Simulation summary

| crystal | symmetry | method | volume of the conventional unit cell [Å³] | number of atoms in the cell | volume per atom [Å³] |
|---|---|---|---|---|---|
| Rb2KTa3O9 | P3m1 | DFT (LDA) | 190.2 | 15 | 12.68 |